Simulation summary

tungsten nickel phosphide (WNiP2) in P6_3/mmc; DFT-r2SCAN; cell volume V: 107.4 Å³; number of atoms in the cell: 8; volume per atom: 13.43 Å³
ε-TaN in P-62m; PET-MAD-S 1.6 (machine-learned potential); volume of the unit cell (6 atoms): 68.71 Å³; volume per atom: 11.45 Å³
lanthanum gold antimonide (LaAuSb2) in P4/nmm; r²SCAN+SOC; unit-cell volume (Z = 2): 211.4 Å³
monoclinic Ga2O3; GFN1-xTB (tight binding); unit cell volume: 223.7 Å³; number of atoms in the cell: 20
RbHS in Cmcm; PET-OMat-S (machine-learned potential); unit cell volume: 327.4 Å³; number of atoms in the cell: 12; volume per atom: 27.28 Å³
BeZn3SeTe2S in Pmm2; DFT-r2SCAN; cell volume V: 185.9 Å³; number of atoms in the cell: 8; volume per atom: 23.23 Å³
Fr2LaAgBr6 in Fm-3m; r²SCAN+rVV10; conventional cell volume (40 atoms): 1495 Å³
Sr3Al2O6 in R-3; PBE0; cell volume (hexagonal axes): 1519 Å³; number of formula units Z: 9
Ba3Al2Si3 in P-62m; DFT-r2SCAN; cell volume: 244.6 Å³; number of atoms in the cell: 8
intermetallic TiFe2Cd in P4/mmm; DFT-r2SCAN (remark: doubtful: it relaxed to a cell whose proportions differ from the given one's by over 8%); unit cell volume: 60.40 Å³; number of atoms in the cell: 4
intermetallic Nb6AlSn in Pm-3; DFT (LDA); cell volume V (Z = 1): 137.1 Å³
aluminum gallium nitride (AlGaN2) in P2_1/m; rev-vdW-DF2; unit-cell volume: 114.3 Å³; number of atoms in the cell: 8
MgSiO3 in C2/m; DFT-r2SCAN; unit cell volume: 199.4 Å³; number of atoms in the cell: 20
titanium niobium carbide (Ti3NbC4) in R-3m; r²SCAN+rVV10; volume of the conventional unit cell (hexagonal axes): 249.1 Å³; number of atoms in the cell: 24; volume per atom: 10.38 Å³
lithium copper bismuth oxide (LiCu4BiO4) in C2; MACE-MPA-0 (machine-learned potential); conventional cell volume (Z = 2): 283.8 Å³; volume per atom: 14.19 Å³
BiAsSe2Te in C2/m; rev-vdW-DF2; unit cell volume (Z = 4): 549.9 Å³
Ba2TiTeO6 in Fm-3m; DFT-HSE06; unit cell volume (Z = 4): 564.8 Å³; volume per atom: 14.12 Å³
Pt3Al in Pm-3m; PET-MAD-S 1.6 (machine-learned potential); conventional cell volume (4 atoms): 59.20 Å³
SnSiO4 in Cmmm; DFT-PBEsol; unit cell volume (12 atoms): 119.5 Å³
intermetallic Sc2PdAu in P4/mmm; r²SCAN+rVV10; unit cell volume: 74.05 Å³; number of atoms in the cell: 4
Lu2H2TeSe in P3m1; vdW-DF-cx; volume of the unit cell (Z = 2): 198.0 Å³
copper scandium oxide (CuSc2O4) in P-1; DFT-r2SCAN; unit cell volume: 83.44 Å³; number of formula units Z: 1
ytterbium boride (YbB6) in Pm-3m; PBE+D3; unit cell volume (7 atoms): 68.46 Å³
intermetallic RhAl2 in Cmcm; DFT-PBEsol; unit cell volume (12 atoms): 167.2 Å³
Pb2V2O5(SeO3)2 in P-1; BEEF-vdW; unit-cell volume: 517.5 Å³; number of formula units Z: 2
zirconium niobium titanium nitride (ZrNbTi2N4) in Pmm2; DFT-r2SCAN; cell volume V: 83.38 Å³; number of formula units Z: 1
TlCu3O2 in P2; HISS; volume of the conventional unit cell: 197.4 Å³; number of atoms in the cell: 12
BaV2O6 in C2/m; DFT-PBEsol; unit cell volume (18 atoms): 321.6 Å³
potassium lanthanum zirconium oxide (KLaZr2O6) in Amm2; DFT-PBE; conventional cell volume: 289.5 Å³; number of atoms in the cell: 20
intermetallic YPdBi2 in P4/nmm; DFT-PBEsol; conventional cell volume: 194.9 Å³; number of atoms in the cell: 8
tungsten cobalt silicide (WCoSi2) in P4/mmm; MACE-MPA-0 (machine-learned potential); volume of the unit cell (Z = 1): 48.41 Å³
indium arsenide (In3As2) in P-3m1; HSE03; unit cell volume: 132.9 Å³; number of atoms in the cell: 5; volume per atom: 26.59 Å³